DFT results

CdZn6S7 [R3m, #160] by DFT (PBEsol) → cell volume (hexagonal axes) 837.2 Å³, number of formula units Z 3
B2 cobalt aluminide by r2SCAN meta-GGA → unit cell volume (2 atoms) 22.50 Å³, volume per atom 11.25 Å³
Li2Mn3GaO8 [R-3m] by SevenNet-l3i5 (machine-learned potential) → cell volume (hexagonal axes) 439.5 Å³, number of formula units Z 3, volume per atom 10.46 Å³
Be3CdCu3S7 [R3m] by r2SCAN meta-GGA → unit-cell volume (hexagonal axes, 42 atoms) 714.0 Å³
ordered Ba0.5Sr0.5GeO3 [C2/c, #15] by r2SCAN meta-GGA → unit-cell volume 632.8 Å³, number of atoms in the cell 40
ordered TaGe0.75Sn0.25 [R3m, #160] by r2SCAN meta-GGA → conventional cell volume (hexagonal axes, 24 atoms) 466.7 Å³
Sn4As3 [R-3m, #166] by r2SCAN meta-GGA → conventional cell volume (hexagonal axes, Z = 3) 533.0 Å³, volume per atom 25.38 Å³
Rh3Zn2In [P4/mmm, #123] by DFT (PBEsol) → volume of the unit cell (6 atoms) 84.85 Å³